Computed values

Formula & Space group & Method & Remark & Result \\
\hline
GeAs2O7 & Pnn2 & r2SCAN+rVV10 & - & total magnetic moment 0.00 μB per formula unit \\
CrMnFe6 & R-3m & DFT (r2SCAN) & - & magnetic moment per formula unit 16.20 μB \\
CsNa2CrO4 & I-42m & r2SCAN+U & - & total spin moment 0.00 μB/formula unit \\
AlAgO2 & P2/m & DFT (r2SCAN) & - & net magnetic moment 0.00 μB/formula unit \\
YTiInAl & P4mm & MS-B86bl & not the ground state & total spin moment 1.06 μB/formula unit \\
Cu2CdGeTeSe3 & Cm & hybrid DFT (HSE06) & - & magnetic moment 0.00 μB per formula unit \\
MnBi2O3F3 & Cc & r2SCAN+rVV10 & - & magnetic moment 0.00 μB/formula unit \\
NdHI2 & P6_3/mmc & HSE12s & another spin order may be lower & total magnetization 3.0 μB per formula unit \\
TiTl2O3 & Pnma & r2SCAN+U & - & total magnetic moment 0.00 μB/formula unit \\
VLiO3 & R3c & DFT (r2SCAN) & - & magnetic moment 0.00 μB/formula unit \\
RaMg & Pm-3m & DFT (PBEsol) & - & magnetic moment per formula unit 0.00 μB \\
Cu6B12O25 & C2 & r2SCAN+U & the magnetic order is undecided & magnetic moment 2.00 μB per formula unit \\
TaSnLaO6 & Pna2_1 & DFT (r2SCAN) & - & magnetic moment 0.00 μB per formula unit \\
Mn4IrPt3Sn4 & P-43m & optB88-vdW & another spin order may be lower & magnetic moment 14.18 μB/formula unit \\
CoPtFe6 & P4/mmm & DFT (PBEsol) & - & total spin moment 18.04 μB/formula unit \\
Bi2Hf2N & I4/mmm & vdW-DF-cx & - & magnetic moment per formula unit 0.00 μB \\
Sn3Pd12Fe & P4/mmm & DFT (r2SCAN) & the magnetic order is undecided & total spin moment 4.77 μB/formula unit \\
Ni15O16 & R-3m & DFT (r2SCAN) & the magnetic order is undecided & magnetic moment 0.00 μB/formula unit \\
AlCoF6 & R-3 & rev-vdW-DF2 & another spin order may be lower & net magnetic moment 4.0 μB/formula unit \\
CrNa3O4 & P2_1 & r2SCAN+U & - & total magnetic moment per formula unit 1.00 μB \\
Fe2RbCs2F9 & P6_3/mmc & DFT (r2SCAN) & another spin order may be lower & total spin moment per formula unit 10.00 μB \\
Mo3ReS8 & P-6m2 & DFT (r2SCAN) & another spin order may be lower & net magnetic moment 0.87 μB/formula unit \\
Fe3YCa2O8 & P4/mmm & GAM & another spin order may be lower & net magnetic moment 13.85 μB per formula unit \\
AlLiNa & Imma & DFT (r2SCAN) & - & net magnetic moment 0.00 μB/formula unit \\